lithium indium gallium fluoride (LiIn2GaF6) (#225) (element: Li) was studied in r2SCAN, harmonic, at constant volume, where its isochoric heat capacity at 298 K from r2SCAN harmonic lattice dynamics equals 225 J/(mol K).
MgAu3Al5 (C2/c) was studied in ab initio molecular dynamics (r2SCAN, at a learned potential's melting point), where its enthalpy of fusion from ab initio molecular dynamics equals 234.0 kJ/mol, its ΔV_fus/V_solid equals 1.4 %, its volume of the solid at the calculated melting point from ab initio molecular dynamics equals 19.46 Å^3/atom, its AIMD liquid density at the calculated melting point equals 7.02 g/cm3 and its N(EF) of the liquid at the calculated Tm (AIMD) equals 0.35 per eV and atom.
Experimentally, Nb2SrO6 (P21/c) has a heat capacity of 170.2 J/(mol K) (298.15 K). monoclinic Nb2SrO6 was studied in r²SCAN, where its Cv (T = 50 K) equals 24.3 J/(mol K), its Cv (T = 100 K) equals 71.1 J/(mol K), its Cv (T = 200 K) equals 137.7 J/(mol K), its Cv (T = 298 K) equals 171.9 J/(mol K), its Cv (T = 600 K) equals 207.9 J/(mol K) and its Cv (T = 1000 K) equals 217.8 J/(mol K).
Sr2Rh2Ga intermetallic (#71) was studied in r²SCAN, where its E_hull equals 8 meV/atom, its cohesive energy equals 3.98 eV atom⁻¹, its D(EF) equals 0.48 per eV per atom, its bare linear specific-heat coefficient γb equals 5.70 mJ/(mol K²) and its density equals 6.54 g/cm3.
Within r²SCAN, BaPtAs2O8 (#147) is found to have a Cv (T = 50 K) of 48 J/(mol K), a Cv (T = 100 K) of 104 J/(mol K), a Cv (T = 200 K) of 176 J/(mol K), a Cv (T = 298 K) of 218 J/(mol K), a Cv (T = 600 K) of 271 J/(mol K) and a Cv (T = 1000 K) of 288 J/(mol K).
Within GGA-PBEsol, Nb3Rh (Pm-3n) is found to have a mean linear expansion coefficient α at 300 K of 5.659 ppm/°C, a Grüneisen parameter at 300 K of 1.544, a Cp (300 K) of 97.64 J/(mol K) and a S at 298.15 K of 133.72 J/(mol K).
Within r²SCAN, CaNiCu2Ga4 (R-3m) is found to have an E_hull of 89 meV/atom, a cohesive energy of 3.54 eV atom⁻¹, a D(EF) of 0.31 per eV per atom, a bare linear specific-heat coefficient γb of 5.92 mJ/(mol K²) and a density of 6.43 g/cm3.
Within r²SCAN, Y8PSe3S4 (#166) is found to have an E_hull of 10 meV/atom, a cohesive energy of 5.64 eV atom⁻¹, a D(EF) of 0.42 per eV per atom, a bare linear specific-heat coefficient γb of 16.0 mJ/(mol K²) and a density of 5.13 g/cm3.
YbFe2 intermetallic (#194) was studied in r²SCAN, where its E_hull equals 126 meV/atom, its cohesive energy equals 3.67 eV atom⁻¹, its D(EF) equals 1.09 per eV per atom, its bare linear specific-heat coefficient γb equals 7.71 mJ/(mol K²), its density equals 9.36 g/cm3 and its heat of formation with spin-orbit effects included equals 0.090 eV atom⁻¹.
Within r2SCAN+U, sodium manganese fluoride (NaMnF4) (#14) is found to have a vibrational contribution to the entropy at 50 K of 11.4 J/(mol K), a vibrational contribution to the entropy at 100 K of 40.8 J/(mol K), a vibrational contribution to the entropy at 200 K of 100.2 J/(mol K), a vibrational contribution to the entropy at 298 K of 147.0 J/(mol K), a vibrational contribution to the entropy at 600 K of 242.4 J/(mol K) and a vibrational contribution to the entropy at 1000 K of 316.2 J/(mol K).
titanium manganese germanide (Ti8MnGe2) (#71) was studied in r²SCAN, where its E_hull equals 80 meV/atom, its cohesive energy equals 4.71 eV atom⁻¹, its D(EF) equals 0.65 per eV per atom, its bare linear specific-heat coefficient γb equals 16.8 mJ/(mol K²) and its density equals 5.53 g/cm3.
Within PBEsol+DMFT, NbSeS (#12) is found to have an electronic specific heat coefficient of 4.911 mJ/(mol K²).